DFT results

When electrons in Ac2O3 (P-3m1) is calculated with r²SCAN + SOC, the Seebeck coefficient at 900 K (doping 1e+18 per cm³) is -677 μV/K, the Seebeck coefficient at 900 K (doping 1e+19 per cm³) is -481 μV/K, the Seebeck coefficient at 900 K (doping 1e+20 per cm³) is -306 μV/K and the Seebeck coefficient at 900 K (doping 1e+21 per cm³) is -170 μV/K.

When electrons as charge carriers in hexagonal CuLa₃S₇Sn (#173) is calculated with r²SCAN + SOC, the Seebeck coefficient at 900 K (doping 1e+18 per cm³) is -724 μV/K, the Seebeck coefficient at 900 K (doping 1e+19 per cm³) is -525 μV/K, the Seebeck coefficient at 900 K (doping 1e+20 per cm³) is -328 μV/K and the Seebeck coefficient at 900 K (doping 1e+21 per cm³) is -135 μV/K.

We ran HSE06 + SOC on electrons as charge carriers in monoclinic B₃O₆Sc (#5) and found that its Seebeck coefficient at 900 K (doping 1e+18 per cm³) is -756 μV/K, its Seebeck coefficient at 900 K (doping 1e+19 per cm³) is -558 μV/K, its Seebeck coefficient at 900 K (doping 1e+20 per cm³) is -360 μV/K and its Seebeck coefficient at 900 K (doping 1e+21 per cm³) is -167 μV/K.

When electrons as charge carriers in Al₂O₄Zn spinel is calculated with r²SCAN + SOC, the Seebeck coefficient at 900 K (doping 1e+18 per cm³) is -511 μV/K, the Seebeck coefficient at 900 K (doping 1e+19 per cm³) is -315 μV/K and the Seebeck coefficient at 900 K (doping 1e+20 per cm³) is -138 μV/K.